First-principles data

Calculations on Ba2AgAu2 (Immm, orthorhombic) with r²SCAN yield a permittivity at 633 nm (ε1) of -4.9 and a permittivity at 633 nm (ε2) of 12. Calculations on YInSe3 (R3m, rhombohedral) with r2SCAN+rVV10 (remark: without LO-TO splitting) yield a top optical phonon of 249 cm⁻¹. With GGA-PBEsol, we obtain for FeNi6 (10-11) (R-3, rhombohedral) (12.3 Å film) a work function of 4.60 eV. With HSE, we obtain for Ca6O5F (010) (C2/m, monoclinic) (5.1 Å film) a density of states within about 0.2 eV of the Fermi level of 0.241 states/eV per atom. With GGA-PBEsol, we obtain for YIn2AlSb4 (I4/mmm) a density of states within about 0.2 eV of the Fermi level of 0.521 states/eV per atom. With r²SCAN, we obtain for Sc2NiPd5 (Pbam, orthorhombic) a magnetisation of 0.065 T and a spin polarisation at Fermi level of -54 %. Calculations on a randomly substituted solid solution of Ca0.5Ba0.5WO4 (C2/c, monoclinic) with r²SCAN yield a volume of 14.9 Å³ per atom. Calculations on ScCuZn (P-62m) with r²SCAN yield a reflectance (450 nm) of 51 %, a reflectance (550 nm) of 62 %, a reflectance (633 nm) of 52 % and a reflectance (650 nm) of 50 %. With HSEsol, we obtain for MgGa2SnAs4 (I-42m) a volume of 24.6 Å³ per atom. With MACE-MPA-0 (machine-learned potential), we obtain for Nb2MoRu4Rh (P4/mmm, tetragonal) a bulk modulus of 240 GPa. Calculations on La3Ti2TaO11 (Pmc2_1, orthorhombic) with r2SCAN shifted to the HSE06 gap yield a refractive index at long wavelengths of 2.14, an electronic permittivity of 4.59, a refractive index at 589 nm of 2.20, a birefringence at long wavelengths of 0.021, a birefringence at 589 nm of 0.026 and a Abbe number of 30. Calculations on C8H7O9Tb (P-1, triclinic) with r2SCAN+rVV10 yield an elastic constant (C45) of 2.3 GPa, an elastic constant (C46) of -3.2 GPa and an elastic constant (C56) of 4.7 GPa. Calculations on La3Cu3Bi4 (I-43d, cubic) with HSEsol yield a volume of 24.7 Å³ per atom. Calculations on free carriers (electrons) in DyCuOSe (P4/nmm, tetragonal) with HSE yield a highest power factor over relaxation time (with a coefficient of at least 100 microvolt per K, 600 K) of 5.7 ×10¹⁰ W/(m K² s). With r²SCAN, we obtain for Fe5Ga3Ge2 (Cmcm, orthorhombic) a states at the Fermi level per eV per atom of its element (Fe 3d) of 0.49, a states at the Fermi level per eV per atom of its element (Ga 4s) of 0.027, a states at the Fermi level per eV per atom of its element (Ga 4p) of 0.16, a states at the Fermi level per eV per atom of its element (Ge 4s) of 0.024 and a states at the Fermi level per eV per atom of its element (Ge 4p) of 0.18. With r2SCAN+rVV10 with HSE06 band edges, we obtain for Pm-3m KZnF3(110) on P42/mnm MnF2(100) a valence offset (film less substrate) of -2.04 eV and a conduction offset (film less substrate) of -0.477 eV. With r2SCAN with HSE06's shift, we obtain for amorphous As26Se74 (remark: a learned potential made the glass) a refractive index at 1550 nm of 2.758. With r²SCAN, we obtain for LaAg3Ga3 (P2_1/m, monoclinic) a unscreened plasma energy of free electrons of 4.04 eV, a least unscreened plasma energy over polarisations of 2.96 eV, a lowest plasmon of 11.95 eV, a plasmonic quality −ε1/ε2 at 633 nm of 0.21, a sunlight absorbed by an opaque piece of 37 % and a daylight through a 10 nm film of 23 %. With r2SCAN+rVV10 with HSE06 band edges, we obtain for the hexagonal CuI(11-20)/SrO2(001) heterojunction a valence offset (film less substrate) of 0.63 eV and a conduction offset (film less substrate) of -1.48 eV. With r2SCAN+rVV10, we obtain for Cd4BeSe5 (I-4, tetragonal) a percent change of axes for 1 percent of volume (a) of 0.35 and a percent change of axes for 1 percent of volume (c) of 0.29. In the lab, MoTe2 (P63/mmc) shows a band gap of 1.0 eV (2H, indirect, bulk). With optB86b-vdW, we obtain for α-MoTe2 a theoretical band gap of 0.76 eV. With r2SCAN with the coupling to phonons, we obtain for CaTi2N3 (Immm, orthorhombic) a Sommerfeld coefficient γ in r2SCAN, with any correction for spin-orbit coupling of 7.67 mJ/(mol K²). Calculations on amorphous Cu51Si26Nb23 with r²SCAN (remark: a learned potential made the glass) yield a density of 7.477 g/cm³, a mean coordination of 11.97, a mean bond length of 2.666 Å and a formation energy of -0.136 eV/atom. Calculations on zinc-blende BeSe with full matrix elements in PBEsol, on HSE06's bands yield a hole mobility from full matrix elements of 350 cm²/(V s). With HSE06 + SOC, we obtain for valence-band holes in K2(HCO3)F·H2O (P2_1/m, monoclinic) (remark: The holes are so heavy that they may hop rather than move in bands, which the calculation assumes) a Seebeck coefficient at 900 K (doping 1e+18 per cm³) of 828 μV/K, a Seebeck coefficient at 900 K (doping 1e+19 per cm³) of 630 μV/K, a Seebeck coefficient at 900 K (doping 1e+20 per cm³) of 431 μV/K and a Seebeck coefficient at 900 K (doping 1e+21 per cm³) of 227 μV/K. With r2SCAN+U shifted to the HSE06 gap, we obtain for MnP4O12 (P2_1, monoclinic) a refractive index at 589 nm (along b) of 1.72, a refractive index at 589 nm (at 26° from a) of 1.73 and a refractive index at 589 nm (at 38° from c) of 1.87. Calculations on LiLa2HO3 (Immm, orthorhombic) with r²SCAN yield a mean electron mass of 0.76 electron masses. Calculations on LaNi2Zn3 (P6/mmm, hexagonal) with r²SCAN yield a shear modulus of 40.6 GPa, a Young's modulus of 108 GPa, a Poisson ratio of 0.33, a density of 7.76 g/cm³, a hydrostatic bulk modulus of 105 GPa and a universal anisotropy index of 0.24. Calculations on Pb3O4 (Pbam, orthorhombic) with r²SCAN yield a percent change of axes for 1 percent of volume (a) of 0.62, a percent change of axes for 1 percent of volume (b) of 0.24 and a percent change of axes for 1 percent of volume (c) of 0.14. With optB88-vdW, we obtain for Ag2CdHfS2Te2 (Fmm2) a hole mass (harmonic mean over directions) of 0.587 m_e. With r2SCAN+rVV10, we obtain for Na2MnTe3 (C2/m, monoclinic) a field gradient Vzz (Mn) of -0.40 ×10²¹ V/m², a field gradient's asymmetry (Mn) of 0.79, a quadrupole coupling size (Mn) of 3.18 MHz and a highest NQR line (Mn) of 0.872 MHz. With r²SCAN, we obtain for ScO2 (C2/m, monoclinic) (-2.4% biaxial strain in the (001) plane) (remark: doubtful: two programs disagree under PBEsol) an energy relative to the unstrained cell of 12.94 meV/atom.